r²SCAN gives Mg2Pt3Al (#164) a formation energy of -0.95 eV/atom.
MS-PBEl gives a sheet of TaGeTe4 (#36) (1L) (remark: doubtful: it includes the strain energy of another functional's geometry) a formation energy of -0.21 eV/atom.
r²SCAN gives HfTiFeCo (#216) a formation energy of -0.27 eV/atom.
DFT-LDA predicts that PdCuZnAl (#99) (remark: doubtful: it includes the strain energy of another functional's geometry) has a formation energy of -0.46 eV/atom.
r²SCAN predicts that Ni3Ir (#221) has a formation energy of 0.04 eV/atom.
MACE-MPA-0 (machine-learned potential) predicts that RuNiPtTi (#216) has a formation energy of -0.30 eV/atom.
r2SCAN+rVV10 gives K2ScCl5 (#62) a formation energy of -2.44 eV/atom.
r²SCAN gives TiNbPt2 (P4/mmm) a formation energy of -0.81 eV/atom.